Simulation summary

crystal & symmetry & case & method & remark & result \\
\hline
Ba2CuScO4 & P4/mmm & hole-type charge carriers & HSE06 with spin–orbit coupling & - & Seebeck coefficient at 900 K (doping 1e+18 per cm³) 855 μV/K; Seebeck coefficient at 900 K (doping 1e+19 per cm³) 657 μV/K; Seebeck coefficient at 900 K (doping 1e+20 per cm³) 459 μV/K; Seebeck coefficient at 900 K (doping 1e+21 per cm³) 264 μV/K \\
SrHfGeO5 & C2/c & free carriers (electrons) & HSE06 with spin–orbit coupling & - & Seebeck coefficient at 900 K (doping 1e+18 per cm³) -532 μV/K; Seebeck coefficient at 900 K (doping 1e+19 per cm³) -336 μV/K; Seebeck coefficient at 900 K (doping 1e+20 per cm³) -155 μV/K \\
ordered CdTe0.5Se0.25S0.25 & I-42m & free carriers (electrons) & HSE06 with spin–orbit coupling & - & Seebeck coefficient at 900 K (doping 1e+18 per cm³) -372 μV/K; Seebeck coefficient at 900 K (doping 1e+19 per cm³) -188 μV/K; Seebeck coefficient at 900 K (doping 1e+20 per cm³) -66 μV/K \\
Ca(OH)2 & C2/c & free carriers (electrons) & r²SCAN with spin–orbit coupling & - & Seebeck coefficient at 900 K (doping 1e+18 per cm³) -546 μV/K; Seebeck coefficient at 900 K (doping 1e+19 per cm³) -349 μV/K; Seebeck coefficient at 900 K (doping 1e+20 per cm³) -166 μV/K \\
BaCu2GeS4 & P3121 & free carriers (electrons) & HSE06 with spin–orbit coupling & - & Seebeck coefficient at 900 K (doping 1e+18 per cm³) -648 μV/K; Seebeck coefficient at 900 K (doping 1e+19 per cm³) -450 μV/K; Seebeck coefficient at 900 K (doping 1e+20 per cm³) -257 μV/K; Seebeck coefficient at 900 K (doping 1e+21 per cm³) -89 μV/K \\
Ca4O3F2 & C2/m & free carriers (electrons) & HSE06 with spin–orbit coupling & - & Seebeck coefficient at 900 K (doping 1e+18 per cm³) -566 μV/K; Seebeck coefficient at 900 K (doping 1e+19 per cm³) -370 μV/K; Seebeck coefficient at 900 K (doping 1e+20 per cm³) -186 μV/K; Seebeck coefficient at 900 K (doping 1e+21 per cm³) -75 μV/K \\
Al6Ge5 & R-3c & free carriers (electrons) & r²SCAN with spin–orbit coupling & The undoped crystal's own electrons and holes change the coefficient by 10 μV/K or more up to 10¹⁸ per cm³ at 600 K and up to 10¹⁹ at 900 K, and the second set's often at heavier doping and lower temperature too. Those values hang on the gap, and on giving electrons and holes the same relaxation time. r2SCAN usually makes a gap too narrow. HSE06 gives these bands a gap of 0.78 eV & Seebeck coefficient at 900 K (doping 1e+18 per cm³) -189 μV/K; Seebeck coefficient at 900 K (doping 1e+19 per cm³) -434 μV/K; Seebeck coefficient at 900 K (doping 1e+20 per cm³) -316 μV/K; Seebeck coefficient at 900 K (doping 1e+21 per cm³) -137 μV/K \\
L12 ZrPt3 & Pm-3m & hole-type charge carriers & HSE06 with spin–orbit coupling & - & Seebeck coefficient at 900 K (doping 1e+18 per cm³) -11 μV/K; Seebeck coefficient at 900 K (doping 1e+19 per cm³) -10 μV/K; Seebeck coefficient at 900 K (doping 1e+20 per cm³) -8 μV/K; Seebeck coefficient at 900 K (doping 1e+21 per cm³) 9 μV/K \\
CuGa(SO4)2 & C2/m & free carriers (electrons) & HSE06 with spin–orbit coupling & - & Seebeck coefficient at 900 K (doping 1e+18 per cm³) -562 μV/K; Seebeck coefficient at 900 K (doping 1e+19 per cm³) -365 μV/K; Seebeck coefficient at 900 K (doping 1e+20 per cm³) -180 μV/K \\
SrCaO2 & P4/mmm & electrons & r²SCAN with spin–orbit coupling & - & Seebeck coefficient at 900 K (doping 1e+18 per cm³) -669 μV/K; Seebeck coefficient at 900 K (doping 1e+19 per cm³) -471 μV/K; Seebeck coefficient at 900 K (doping 1e+20 per cm³) -277 μV/K; Seebeck coefficient at 900 K (doping 1e+21 per cm³) -108 μV/K \\
GeAsTe3 & P-31m & free carriers (electrons) & HSE06 with spin–orbit coupling & - & Seebeck coefficient at 900 K (doping 1e+18 per cm³) -231 μV/K; Seebeck coefficient at 900 K (doping 1e+19 per cm³) -307 μV/K; Seebeck coefficient at 900 K (doping 1e+20 per cm³) -183 μV/K; Seebeck coefficient at 900 K (doping 1e+21 per cm³) -85 μV/K \\
Y2VO4(PO4) & I-4m2 & hole-type charge carriers & r²SCAN with spin–orbit coupling & - & Seebeck coefficient at 900 K (doping 1e+18 per cm³) 867 μV/K; Seebeck coefficient at 900 K (doping 1e+19 per cm³) 668 μV/K; Seebeck coefficient at 900 K (doping 1e+20 per cm³) 470 μV/K; Seebeck coefficient at 900 K (doping 1e+21 per cm³) 276 μV/K \\
farringtonite (Mg3(PO4)2) & - & hole-type charge carriers & r²SCAN with spin–orbit coupling & The holes are so heavy that they may hop rather than move in bands, which the calculation assumes & Seebeck coefficient at 900 K (doping 1e+18 per cm³) 863 μV/K; Seebeck coefficient at 900 K (doping 1e+19 per cm³) 665 μV/K; Seebeck coefficient at 900 K (doping 1e+20 per cm³) 466 μV/K; Seebeck coefficient at 900 K (doping 1e+21 per cm³) 267 μV/K \\
STAS (Sr3Al3TaSi2O14) & - & free carriers (electrons) & HSE06 with spin–orbit coupling & - & Seebeck coefficient at 900 K (doping 1e+18 per cm³) -786 μV/K; Seebeck coefficient at 900 K (doping 1e+19 per cm³) -588 μV/K; Seebeck coefficient at 900 K (doping 1e+20 per cm³) -389 μV/K; Seebeck coefficient at 900 K (doping 1e+21 per cm³) -184 μV/K \\
gamma-GaSe & R3m & holes & r²SCAN with spin–orbit coupling & - & Seebeck coefficient at 900 K (doping 1e+18 per cm³) 579 μV/K; Seebeck coefficient at 900 K (doping 1e+19 per cm³) 382 μV/K; Seebeck coefficient at 900 K (doping 1e+20 per cm³) 194 μV/K; Seebeck coefficient at 900 K (doping 1e+21 per cm³) 60 μV/K \\
Cs3Mg2Cl7 & I4/mmm & hole-type charge carriers & HSE06 with spin–orbit coupling & The holes are so heavy that they may hop rather than move in bands, which the calculation assumes & Seebeck coefficient at 900 K (doping 1e+18 per cm³) 851 μV/K; Seebeck coefficient at 900 K (doping 1e+19 per cm³) 652 μV/K; Seebeck coefficient at 900 K (doping 1e+20 per cm³) 454 μV/K; Seebeck coefficient at 900 K (doping 1e+21 per cm³) 255 μV/K \\